Computed values

Ag2GeP2 in I-42d, electrons; r2SCAN + spin-orbit coupling (remark: The undoped crystal's own electrons and holes change the coefficient by 10 μV/K or more up to 10¹⁹ per cm³ at 300 K, up to 10¹⁹ at 600 K and up to 10²⁰ at 900 K, and the second set's often at heavier doping and lower temperature too. Those values hang on the overlap, and on giving electrons and holes the same relaxation time. r2SCAN can close a real gap. HSE06 gives these bands a gap of 0.19 eV); highest power factor over relaxation time (300 K): 2.2 ×10¹⁰ W/(m K² s); highest power factor over relaxation time (600 K): 5.9 ×10¹⁰ W/(m K² s); highest power factor over relaxation time (900 K): 15 ×10¹⁰ W/(m K² s)
NaInSn2I6 in R3; r2SCAN+rVV10; formation energy: -0.7 eV/atom
La6Ag2O in P2_1/c; r²SCAN; volume: 30 Å³/atom
In0.25Fe1.75O3 in R-3c, randomly mixed alloy; r2SCAN+U; mixing energy: 21.8 meV/atom; interaction parameter: 0.498 eV per shared site; density: 5.53 g/cm³; volume above Vegard's law: 0.3 %
InCu in P6_3/mmc; optB88-vdW; volume: 19 Å³/atom
Ti3V2Ga3 in P6_3/mcm; r²SCAN; calculated band gap: 0.0 eV
LaNiBi in F-43m, [001]–[110] shear strain: +1.2%; LDA; calculated smallest direct gap: 0.808 eV
Rh3IrIn4 in P4/mmm; r²SCAN; states at Fermi level with spin-orbit coupling: 0.29 per eV per atom